{"formula": "CaSn2Se3", "sg": "I4/mmm", "xc": "optB88-vdW", "unit cell volume [Å³]": 328.2, "number of formula units Z": 2}
{"formula": "CsTiTe2", "sg": "No. 15", "xc": "r²SCAN", "unit cell volume [Å³]": 684.9, "number of formula units Z": 4}
{"formula": "InGa3BBi5", "sg": "No. 160", "xc": "PET-MAD-S 1.6 (machine-learned potential)", "unit cell volume (hexagonal axes) [Å³]": 929.9, "number of atoms in the cell": 30, "volume per atom [Å³]": 31.00}
{"formula": "V2WB6", "sg": "No. 191", "xc": "r²SCAN", "unit cell volume (Z = 1) [Å³]": 72.99}